MnCaO3 (space group Pnma)
functional: r2SCAN+U
energy above hull (E_hull): 12 meV/atom
density ρ: 4.61 g/cm^3

ReLi3O4 (space group P2/c)
functional: DFT (r2SCAN)
energy above hull (E_hull): 31 meV/atom
cohesion energy: 4.98 eV per atom
density ρ: 6.60 g/cm^3
formation energy with SOC: -2.019 eV per atom

ordered Ba0.5Sr0.5Ga2O4 (space group Imm2)
functional: DFT (r2SCAN)
energy above hull (E_hull): 0.0 meV/atom
cohesion energy: 5.17 eV per atom
density ρ: 5.11 g/cm^3

Ga2YLaO6 (space group Pmc21)
functional: DFT (r2SCAN)
energy above hull (E_hull): 37 meV/atom
cohesion energy: 6.04 eV per atom
density ρ: 6.71 g/cm^3

NpNiYO6 (space group P-31c)
functional: r2SCAN+U
energy above hull (E_hull): 32 meV/atom
density ρ: 6.76 g/cm^3
formation energy with SOC: -2.807 eV per atom

BeGeBr4 (space group Cmcm)
functional: r2SCAN+rVV10
energy above hull (E_hull): 60 meV/atom
cohesion energy: 3.10 eV per atom
density ρ: 3.89 g/cm^3

C7H6BNO3 (space group P21/c)
functional: r2SCAN+rVV10
energy above hull (E_hull): 315 meV/atom
cohesion energy: 5.28 eV per atom
density ρ: 1.61 g/cm^3

Ba2NiPuO6 (space group Fm-3m)
functional: r2SCAN+U
energy above hull (E_hull): 0.0 meV/atom
density ρ: 7.85 g/cm^3
formation energy with SOC: -2.821 eV per atom

AgKS2O7 (space group P-1)
functional: DFT (r2SCAN)
energy above hull (E_hull): 0.0 meV/atom
cohesion energy: 4.13 eV per atom
density ρ: 3.41 g/cm^3

SnLi2N2 (space group P-3m1)
functional: DFT (r2SCAN)
energy above hull (E_hull): 0.0 meV/atom
cohesion energy: 3.57 eV per atom
density ρ: 5.34 g/cm^3
formation energy with SOC: -0.371 eV per atom

Ba3Tl4O9 (space group R3)
functional: DFT (r2SCAN)
energy above hull (E_hull): 57 meV/atom
cohesion energy: 4.07 eV per atom
density ρ: 8.39 g/cm^3
formation energy with SOC: -1.547 eV per atom

YCu3O6H6Cl3 (space group P-3m1)
functional: r2SCAN+U
energy above hull (E_hull): 0.0 meV/atom
density ρ: 3.65 g/cm^3

C12H14CoN4O4S2 (space group P-1)
functional: r2SCAN+rVV10
energy above hull (E_hull): 311 meV/atom
cohesion energy: 4.70 eV per atom
density ρ: 1.70 g/cm^3

CePb2F8 (space group C2/m)
functional: r2SCAN+rVV10
energy above hull (E_hull): 0.0 meV/atom
cohesion energy: 4.87 eV per atom
density ρ: 7.53 g/cm^3
formation energy with SOC: -3.197 eV per atom

C10H12N2O6S2 (space group P21/c)
functional: r2SCAN+rVV10
energy above hull (E_hull): 211 meV/atom
cohesion energy: 4.73 eV per atom
density ρ: 1.84 g/cm^3

SnMn2LiO6 (space group P1)
functional: r2SCAN+U
energy above hull (E_hull): 106 meV/atom
density ρ: 5.35 g/cm^3
formation energy with SOC: -1.934 eV per atom